formula, symmetry, case, theory, (+1/0) donor level above the valence band [eV], (+1/0) donor level below the conduction band [eV]
Cu3GaAl2Se6, C2, "Mg_Cu, Wyckoff position 4c at (0.17, 0.75, 0.83)", HSE06, 1.89, 0.02